Calculated properties

crystal & symmetry & theory & calculated lowest direct bandgap [eV] \\
\hline
wolframite-type ZnWO$_4$ & - & HSE06 & 4.43 \\
tetragonal KBrF$_4$ & I4/mcm & HSE06 & 5.14 \\